Computed values

formula, symmetry, system, theory, electron effective mass [m₀]
Ba2PuHfN4, P4mm, -, r2SCAN, 2.00
InAl4As4Sb, #160, ε_biax = -0.5% in the (0001) plane, HSE06, 0.11
Sc3GaAl2N6, Cm, -1.6% uniaxial strain along [001], BLYP, 0.82
Cd2Zn2SeTe3, #38, -, r2SCAN, 0.11